* MnFeS2 (P-4m2): r2SCAN+rVV10 vibrational free energy at 50 K 39 meV per atom, vibrational free energy at 100 K 36 meV per atom, vibrational free energy at 200 K 20 meV per atom, vibrational free energy at 298 K -5 meV per atom, vibrational free energy at 600 K -125 meV per atom, vibrational free energy at 1000 K -342 meV per atom